RhTe2Ti6 (space group No. 189) was studied in r²SCAN, where its formation energy relative to the convex hull equals 75 meV/atom, its cohesive energy E_c equals 4.77 eV atom⁻¹, its density of states at the Fermi level equals 0.80 per eV per atom, its unrenormalized Sommerfeld coefficient γ_0 equals 16.92 mJ/(mol K²), its ρ_calc equals 6.68 g/cm³ and its DFT+SOC formation energy equals -0.535 eV atom⁻¹.

Within r²SCAN, HfZrBi (space group Pnma) is found to have a formation energy relative to the convex hull of 30 meV/atom, a cohesive energy E_c of 5.08 eV atom⁻¹, a density of states at the Fermi level of 0.57 per eV per atom, an unrenormalized Sommerfeld coefficient γ_0 of 4.02 mJ/(mol K²), a ρ_calc of 11.27 g/cm³ and a DFT+SOC formation energy of -0.270 eV atom⁻¹.

Within r²SCAN, HfGeAs (space group P4/nmm) is found to have a formation energy relative to the convex hull of 54 meV/atom, a cohesive energy E_c of 5.08 eV atom⁻¹, a density of states at the Fermi level of 0.31 per eV per atom, an unrenormalized Sommerfeld coefficient γ_0 of 2.19 mJ/(mol K²), a ρ_calc of 9.78 g/cm³ and a DFT+SOC formation energy of -0.714 eV atom⁻¹.

Within r2SCAN+rVV10, CeNp3Rb3S8 (space group No. 166) is found to have a formation energy relative to the convex hull of 14 meV/atom, a cohesive energy E_c of 5.04 eV atom⁻¹, a density of states at the Fermi level of 0.55 per eV per atom, an unrenormalized Sommerfeld coefficient γ_0 of 19.7 mJ/(mol K²), a ρ_calc of 5.03 g/cm³ and a DFT+SOC formation energy of -1.935 eV atom⁻¹.

Co5Ge3 (space group No. 65) was studied in r²SCAN, where its formation energy relative to the convex hull equals 97 meV/atom, its cohesive energy E_c equals 4.39 eV atom⁻¹, its density of states at the Fermi level equals 0.55 per eV per atom, its unrenormalized Sommerfeld coefficient γ_0 equals 10.32 mJ/(mol K²) and its ρ_calc equals 9.22 g/cm³.

Within r²SCAN, Ga3VZr4 (space group No. 140) is found to have a formation energy relative to the convex hull of 23 meV/atom, a cohesive energy E_c of 5.04 eV atom⁻¹, a density of states at the Fermi level of 0.55 per eV per atom, an unrenormalized Sommerfeld coefficient γ_0 of 10.48 mJ/(mol K²) and a ρ_calc of 6.85 g/cm³.

CSiTa3 (space group No. 63) was studied in r²SCAN, where its formation energy relative to the convex hull equals 12 meV/atom, its cohesive energy E_c equals 7.91 eV atom⁻¹, its density of states at the Fermi level equals 0.40 per eV per atom, its unrenormalized Sommerfeld coefficient γ_0 equals 4.75 mJ/(mol K²), its ρ_calc equals 13.67 g/cm³ and its DFT+SOC formation energy equals -0.685 eV atom⁻¹.

Ca3Mg5Ag (space group P-62m) was studied in r²SCAN, where its formation energy relative to the convex hull equals 80 meV/atom, its cohesive energy E_c equals 2.06 eV atom⁻¹, its density of states at the Fermi level equals 0.71 per eV per atom, its unrenormalized Sommerfeld coefficient γ_0 equals 15.12 mJ/(mol K²) and its ρ_calc equals 2.31 g/cm³.

Within r2SCAN+rVV10, 1T-PtSe2 (space group P-3m1) is found to have a formation energy relative to the convex hull of 0.0 meV/atom, a cohesive energy E_c of 4.28 eV atom⁻¹, a density of states at the Fermi level of 0.08 per eV per atom, an unrenormalized Sommerfeld coefficient γ_0 of 0.57 mJ/(mol K²), a ρ_calc of 9.23 g/cm³ and a DFT+SOC formation energy of -0.435 eV atom⁻¹. In experiments on PtSe2 (P-3m1), the density is 9.53 g/cm³.

Within r²SCAN, PtB (space group R-3m) is found to have a formation energy relative to the convex hull of 13 meV/atom, a cohesive energy E_c of 6.14 eV atom⁻¹, a density of states at the Fermi level of 0.19 per eV per atom, an unrenormalized Sommerfeld coefficient γ_0 of 0.88 mJ/(mol K²), a ρ_calc of 14.69 g/cm³ and a DFT+SOC formation energy of -0.188 eV atom⁻¹. Experimentally, PtB (P63/mmc) has a density of 17.253 g/cm³ (X-ray).

Within r²SCAN, Ru2VZn (space group No. 123) is found to have a formation energy relative to the convex hull of 4 meV/atom, a cohesive energy E_c of 4.99 eV atom⁻¹, a density of states at the Fermi level of 0.68 per eV per atom, an unrenormalized Sommerfeld coefficient γ_0 of 6.44 mJ/(mol K²) and a ρ_calc of 9.94 g/cm³.

Within r²SCAN, BaMg2Ga6 (space group Immm) is found to have a formation energy relative to the convex hull of 53 meV/atom, a cohesive energy E_c of 2.81 eV atom⁻¹, a density of states at the Fermi level of 0.28 per eV per atom, an unrenormalized Sommerfeld coefficient γ_0 of 5.94 mJ/(mol K²) and a ρ_calc of 5.06 g/cm³.

AlCa2Li (space group No. 225) was studied in r²SCAN, where its formation energy relative to the convex hull equals 0.0 meV/atom, its cohesive energy E_c equals 2.50 eV atom⁻¹, its density of states at the Fermi level equals 0.63 per eV per atom, its unrenormalized Sommerfeld coefficient γ_0 equals 5.92 mJ/(mol K²) and its ρ_calc equals 1.71 g/cm³.

La2Cu4ZnGa3 (space group P-4m2) was studied in r²SCAN, where its formation energy relative to the convex hull equals 25 meV/atom, its cohesive energy E_c equals 3.77 eV atom⁻¹, its density of states at the Fermi level equals 0.69 per eV per atom, its unrenormalized Sommerfeld coefficient γ_0 equals 16.2 mJ/(mol K²) and its ρ_calc equals 7.33 g/cm³.

Within r2SCAN+rVV10, P2Se6Sn3 (space group No. 147) is found to have a formation energy relative to the convex hull of 151 meV/atom, a cohesive energy E_c of 3.28 eV atom⁻¹, a density of states at the Fermi level of 0.011 per eV per atom, an unrenormalized Sommerfeld coefficient γ_0 of 0.3 mJ/(mol K²), a ρ_calc of 5.00 g/cm³ and a DFT+SOC formation energy of -0.205 eV atom⁻¹.

Ge4Ir6La (space group No. 187) was studied in r²SCAN, where its formation energy relative to the convex hull equals 0.0 meV/atom, its cohesive energy E_c equals 6.19 eV atom⁻¹, its density of states at the Fermi level equals 0.32 per eV per atom, its unrenormalized Sommerfeld coefficient γ_0 equals 8.2 mJ/(mol K²), its ρ_calc equals 14.94 g/cm³ and its DFT+SOC formation energy equals -0.512 eV atom⁻¹.